Computed values

## MnIrCoAl (F-43m)
GAM results
remark: other calculations of this phase find no net moment
total spin moment per formula unit: 4.61 μB

## Fe3Zn (Immm, #71)
optPBE-vdW results
remark: another spin order may be lower
magnetic moment per formula unit: 6.82 μB

## BaInVF6 (P3m1, #156)
r2SCAN+U results
total magnetization per formula unit: 2.00 Bohr magnetons

## Nb2Mn4Al3C3 (Cmcm, #63)
r2SCAN results
total spin moment: 0.00 μB per formula unit

## ScHf4N6 (Cmcm)
r2SCAN results
magnetic moment: 0.00 μB/formula unit

## Heusler Rh2ZrSn (Fm-3m, #225)
PBE results
net magnetic moment: 0.00 μB per formula unit

## La3AlTe6 (Cmc21)
r2SCAN results
total magnetic moment: 0.00 μB per formula unit

## MnZnS2 (Cm, #8)
PW91 results
magnetic moment: 0.00 μB/formula unit

## Ca5Hg3 (I4/mcm)
r2SCAN+rVV10 results
net moment per formula unit: 0.00 μB

## Ni2Mn5O12 (C2/m, #12)
PBE results
total spin moment per formula unit: 5.00 μB

## Cr6NiRh5 (Immm, #71)
r2SCAN results
net moment per formula unit: 0.00 μB

## FeCuAl (P4/nmm, #129)
optB86b-vdW+SOC results
magnetic moment per formula unit: 1.97 μB

## FeWCl5 (C2/m, #12)
r2SCAN+U results
net moment per formula unit: 0.00 μB

## UReB4 (P-6m2, #187)
r2SCAN results
magnetic moment: 1.69 μB per formula unit

## ZrMn6Al3As3 (P-6m2)
SCAN results
remark: another spin order may be lower
total spin moment per formula unit: 13.26 μB

## Li4HgAs2Se8 (P-4, #81)
r2SCAN results
total magnetic moment: 0.00 μB/formula unit

## LiGaTiGeO6 (P1)
r2SCAN results
total magnetic moment: 0.00 μB per formula unit

## Nd2Ti2O7 (Fd-3m)
r2SCAN+U results
remark: 4f moments left out
total spin moment: 0.00 μB per formula unit

## Ga8Ge2O15 (C2/m, #12)
r2SCAN results
net magnetic moment: 0.00 μB/formula unit

## Ba2SbI (R-3m)
r2SCAN results
total spin moment: 0.00 μB/formula unit

## YFeO3 (R-3c, #167)
BEEF-vdW results
remark: other calculations of this phase find no net moment
magnetic moment per formula unit: 3.59 μB

## PtNi6Cu (P4/mmm, #123)
LDA results
remark: another spin order may be lower
magnetic moment per formula unit: 3.47 μB

## Cu4O3 (I41/amd)
r2SCAN results
magnetic moment: 0.00 μB/formula unit

## HfTa2Fe9 (R-3m)
r2SCAN results
magnetic moment: 18.41 μB per formula unit